Simulation summary

According to DFT-PBEsol, the (110) surface of rock-salt lanthanum monoselenide [Fm-3m, no. 225] (film thickness 12.8 Å) has a vacuum work function of 2.46 eV.
At the DFT-r2SCAN level, the (100) surface of TiWO4 [P-421m, no. 113] (film thickness 9.6 Å) shows a vacuum work function of 4.93 eV.